Compound	Space group	Theory	Absorption cross section per particle volume (C$_{abs}$/V) for a small sphere immersed in water, 400 to 700 nm [μm²/μm³]	Absorption cross section per particle volume (C$_{abs}$/V) for a small sphere immersed in water, 700 to 1350 nm [μm²/μm³]
V$_5$GaB$_2$	I4/mcm	r2SCAN	11	4.3
La$_3$Au$_9$In$_2$	Immm	r2SCAN	23	4.5
Sr$_3$Zn$_2$Ga$_4$	C2/m	r2SCAN	25	7.1
HfZrS	C2/m	r2SCAN	14	5.3
Ca$_2$Cu$_3$Ge$_5$	Ibam	r2SCAN	14	4.9
LaYCo$_2$Sn$_2$C	Cm	r2SCAN	16	5.8
Ag$_5$Zn	R$\bar{3}$c	r2SCAN	26	1.3
Pd5Au4Zn	P4/mmm	r2SCAN	20	5.4